Q: What does DFT-r2SCAN give for YCoNi (Imma)?
A: The conventional cell volume (12 atoms) is 184.0 Å³.

Q: What does r²SCAN+D3(BJ) give for monoclinic ZrSnPtS₆ (Cm, #8)?
A: The conventional cell volume (18 atoms) is 384.9 Å³.

Q: What does DFT-PBEsol give for orthorhombic BaNd₂O₄ (Cmcm, #63)?
A: The conventional cell volume (Z = 4) is 463.4 Å³.

Task: estimate the DFT-PBEsol result for monoclinic K₂PbHfTe₄ (P2/m, #10).
Answer: conventional cell volume (8 atoms) 272.4 Å³

Task: estimate the PBE+D3(BJ) result for rhombohedral NbSSe (R3m, #160).
Answer: conventional cell volume (hexagonal axes, Z = 3) 177.9 Å³

Q: What does DFT-PBE give for paraelectric LiTaO₃?
A: The conventional cell volume (hexagonal axes, 30 atoms) is 327.0 Å³ and the volume per atom is 10.90 Å³.

Task: estimate the DFT-r2SCAN result for tetragonal Cs₂Ca₂PAs (P4mm, #99).
Answer: conventional cell volume 216.0 Å³, number of formula units Z 1 and volume per atom 35.99 Å³

Task: estimate the r²SCAN+rVV10 result for triclinic Ga₂TaTe₅ (P1̄, #2).
Answer: conventional cell volume 975.7 Å³ and number of formula units Z 4

Task: estimate the WC result for cubic IrCuAl₂ (Fm3̄m, #225).
Answer: conventional cell volume 212.8 Å³ and number of formula units Z 4

Task: estimate the r²SCAN+U result for triclinic NaTi₇V₇O₂₄(SO₄) (P1, #1).
Answer: conventional cell volume (44 atoms) 512.6 Å³ and volume per atom 11.65 Å³

Q: What does revPBE give for tetragonal HfZrN₂F₂ (P4̄m2, #115)?
A: The conventional cell volume is 71.15 Å³, the number of formula units Z is 1 and the volume per atom is 11.86 Å³.

Q: What does PET-OMat-S (machine-learned potential) give for FeMo2 (P-3m1)?
A: The conventional cell volume (3 atoms) is 43.67 Å³.